Simulation summary

With r2SCAN+U and HSE06, we obtain for NiNbO4 in I4_1md a static permittivity of 66.2.